{"compound": "Th4SiGe3Se4", "space_group": "C2/m", "method": "r²SCAN", "density of states within about 0.4 eV of the Fermi level [states/eV per atom]": 0.190, "highest zone-centre vibration of the computed cell [cm⁻¹]": 291.7}